Simulation summary

Formula	Symmetry	Method	Hull distance [meV per atom]	Cohesive energy (E_coh) [eV/atom]	N(EF) [per eV per atom]	Unrenormalized Sommerfeld coefficient γ0 [mJ/(mol K²)]	Mass per unit volume [g/cc]	Formation energy per atom including spin-orbit coupling [eV/atom]
Ti2Ir2Sn	P4/mbm	r²SCAN	62	6.13	0.17	2.05	12	-0.746
Fe2Rh3Pt2	Cmmm	r²SCAN	113	5.41	0.92	15.26	13.67	-0.109